Calculated properties

Ca4BiAsN [Cmcm] was studied in r2SCAN+rVV10, where its 4p orbital population per As atom (occupied states) equals 4.8, its occupied As 4p band centre relative to E$_{F}$ equals -0.95 eV, its 2p orbital population per N atom (occupied states) equals 4.8 and its occupied N 2p band centre relative to E$_{F}$ equals -1.22 eV.